First-principles data

C4HfSi2Ta [#156] by PBEsol => unit cell volume 100.2 Å³, number of atoms in the cell 8
OOsSiTh [#129] by r²SCAN => unit cell volume (Z = 2) 134.7 Å³, volume per atom 16.84 Å³
Au3SiSr [#129] by r²SCAN => unit cell volume 214.3 Å³, number of atoms in the cell 10
HfO6RuSr2 [#87] by PBEsol => unit cell volume (Z = 2) 253.5 Å³